First-principles data

hexagonal Cd5O6Zn (P-6m2) | optB88-vdW | unit-cell volume: 185.0 Å³ | number of formula units Z: 1
tetragonal CuGeTa (P4/nmm) | r2SCAN meta-GGA | unit-cell volume (Z = 2): 87.46 Å³
rhombohedral HgS3Zn2 (R3m) | r2SCAN meta-GGA | unit cell volume (hexagonal axes, 18 atoms): 388.4 Å³
rhombohedral Ba4Te3 (R-3m) | rev-vdW-DF2 | unit-cell volume (hexagonal axes): 1001 Å³ | number of atoms in the cell: 21 | volume per atom: 47.67 Å³
α-manganous sulfate | r2SCANh | volume of the conventional unit cell: 288.2 Å³ | number of atoms in the cell: 24 | volume per atom: 12.01 Å³
hexagonal Li3Nb4 (P6/mmm) | GGA-PBEsol | volume of the unit cell: 111.6 Å³ | number of atoms in the cell: 7
tetragonal CdSe2Zn (P-4m2) | GGA-PBE | cell volume V (4 atoms): 105.7 Å³ | volume per atom: 26.44 Å³
cubic CdO4Zn3 (Pm-3m) | GGA-PBEsol | unit-cell volume (8 atoms): 85.27 Å³
orthorhombic N3TaTiV (Imm2) | PET-OMat-S (machine-learned potential) | volume of the conventional unit cell (Z = 2): 118.0 Å³
tetragonal AlFe2Sb (P4mm) | r2SCAN+rVV10 | volume of the conventional unit cell (Z = 2): 127.0 Å³
cubic Mn6MoN8Re (F-43m) | r2SCAN meta-GGA | cell volume V: 775.0 Å³ | number of formula units Z: 4
orthorhombic MgNaP (Cmc2_1) | GGA-PBEsol | conventional cell volume: 294.5 Å³ | number of atoms in the cell: 12
orthorhombic As3Ga5In3Sb5 (Pmm2) | PET-MAD-S 1.6 (machine-learned potential) | cell volume V (16 atoms): 459.2 Å³
orthorhombic F9Rb2Sn3Tl (Amm2) | r2SCAN meta-GGA | unit cell volume (30 atoms): 657.9 Å³
monoclinic GeMo3Si5 (Cm) | GGA-PBE | cell volume: 252.1 Å³ | number of atoms in the cell: 18
monoclinic HoO6Rh3 (C2/m) | r2SCAN meta-GGA | cell volume V: 245.8 Å³ | number of atoms in the cell: 20
monoclinic Ge2O12Y5 (C2/m) | BEEF-vdW | conventional cell volume (Z = 2): 497.9 Å³
tetragonal Cd3InPt4 (I4/mmm) | r2SCAN+rVV10 | cell volume: 270.1 Å³ | number of atoms in the cell: 16 | volume per atom: 16.88 Å³
orthorhombic AgTi2Zr2 (Cmmm) | SOGGA | unit cell volume: 374.0 Å³ | number of atoms in the cell: 20
orthorhombic GeO4Si (Cmmm) | GGA-PBEsol | volume of the unit cell: 103.5 Å³ | number of atoms in the cell: 12
W2AlC (P63/mmc) | HSE06 hybrid DFT | volume of the conventional unit cell (Z = 2): 104.9 Å³
monoclinic Ge2NaS6Sc (C2/c) | r2SCAN+rVV10 | unit cell volume: 866.8 Å³ | number of formula units Z: 4
trigonal CuGaSe2 (CGSe) (P3m1) | r2SCAN+SOC | unit-cell volume: 88.46 Å³ | number of atoms in the cell: 4
tetragonal Al2RhZr (P4/mmm) | PET-MAD-S 1.6 (machine-learned potential) | volume of the unit cell (4 atoms): 64.96 Å³ | volume per atom: 16.24 Å³